Computed values

Ag0.25Cu1.75CdSiS4 (Pmn2_1, orthorhombic), substitutionally disordered alloy / DFT (r2SCAN) / volume: 19 Å³ per atom
Nb2Ni3Se8 (Pbam, orthorhombic) / DFT (r2SCAN) / energy above hull: 0.0 meV/atom / cohesive energy: 4.32 eV/atom / density: 5.88 g/cm³
CaHfBi (P4/nmm, tetragonal) / r2SCAN+rVV10 / mean Bader charge (Ca): 1.33 e / mean Bader charge (Hf): 0.45 e / mean Bader charge (Bi): -1.78 e
ordered SnS1.5Se0.5, two-dimensional crystal / DFT (r2SCAN) / mean electron effective mass: 0.36 electron masses
Ca3AuGa3Ge2 (P-62m) / DFT (r2SCAN) / volume: 21 Å³ per atom
full-Heusler Fe2TaGa / DFT (r2SCAN) / net magnetic moment: 0.0 μB per atom
BaAu4ZnIn (I-4m2, tetragonal) / hybrid DFT (HSE06) (remark: without LO-TO splitting) / highest zone-center phonon frequency: 174 cm⁻¹
CaLa2Ir9 (R-3m, rhombohedral) / DFT (r2SCAN) / unscreened plasma energy of free electrons: 3.15 eV / least unscreened plasma energy over polarisations: 2.95 eV / plasmonic quality −ε1/ε2 at 633 nm: 0.18 / sunlight absorbed by an opaque piece: 37 % / daylight through a 10 nm film: 16 % / width of hyperbolic range: 0.00 eV
TlGe3SbTe5 (R3m) / derived from HSE06, and from the study of doping limits (r2SCAN, against HSE06's band edges) / span between the two doping limits: -0.01 eV
Li2O2 (C2/m, monoclinic), Cl on the O site / hybrid DFT (HSE06) / transition level above valence band (+1/0): 1.28 eV / transition level below conduction band (+1/0): 3.62 eV / transition level above valence band (0/-1): 2.61 eV / transition level below conduction band (0/-1): 2.30 eV
TiPtNiZn (I-4m2, tetragonal) / DFT (PBEsol) / lowest optical phonon at the zone centre (negative if imaginary): 142.2 cm⁻¹
MnCo2PdNi4 (Pmmm, orthorhombic) / DFT (r2SCAN) / net magnetic moment: 1.3 μB per atom